Calculated properties

3R-zirconium(II) chloride by r²SCAN+rVV10 and r²SCAN (remark: signs depend on the cell's orientation) -> piezoelectric coefficient d15 0.5 pC/N, piezoelectric coefficient d22 0.3 pC/N, piezoelectric coefficient d31 0.0 pC/N, piezoelectric coefficient d33 0.5 pC/N
Cu2MgSiS4 (Pmn2_1, orthorhombic) by r2SCAN (remark: signs depend on the cell's orientation) -> piezoelectric coefficient d15 -3.7 pC/N, piezoelectric coefficient d24 -4.6 pC/N, piezoelectric coefficient d31 -2.4 pC/N, piezoelectric coefficient d32 -1.7 pC/N, piezoelectric coefficient d33 4.0 pC/N
Mn2Mo3O8 (P63mc) by r²SCAN+U and HSE06 (remark: signs depend on the cell's orientation) -> piezoelectric coefficient d15 5.3 pC/N, piezoelectric coefficient d31 0.5 pC/N, piezoelectric coefficient d33 0.4 pC/N
GeTa2O6 (Cc) by r2SCAN (remark: signs depend on the cell's orientation) -> piezoelectric coefficient d31 0.8 pC/N, piezoelectric coefficient d32 -0.1 pC/N, piezoelectric coefficient d33 3.3 pC/N, piezoelectric coefficient d35 6.6 pC/N
AlB12C2 (Cm, monoclinic) by r²SCAN and HSE06 (remark: signs depend on the cell's orientation) -> piezoelectric coefficient d11 -1.8 pC/N, piezoelectric coefficient d12 1.0 pC/N, piezoelectric coefficient d13 1.4 pC/N, piezoelectric coefficient d15 -3.4 pC/N, piezoelectric coefficient d24 0.8 pC/N, piezoelectric coefficient d26 -2.6 pC/N
Sr3CrSbO7 (I4mm, tetragonal) by r²SCAN+U and HSE06 (remark: signs depend on the cell's orientation) -> piezoelectric coefficient d15 -5.3 pC/N, piezoelectric coefficient d31 0.3 pC/N, piezoelectric coefficient d33 -3.8 pC/N
CdBeSe2 (Cm, monoclinic) by r2SCAN (remark: signs depend on the cell's orientation) -> piezoelectric coefficient d11 1.8 pC/N, piezoelectric coefficient d12 0.1 pC/N, piezoelectric coefficient d13 -1.2 pC/N, piezoelectric coefficient d15 0.7 pC/N, piezoelectric coefficient d24 -1.2 pC/N, piezoelectric coefficient d26 1.5 pC/N
RbVO2(SO4)·3H2O (P2_1, monoclinic) by r2SCAN (remark: signs depend on the cell's orientation) -> piezoelectric coefficient d34 -5.0 pC/N, piezoelectric coefficient d36 7.3 pC/N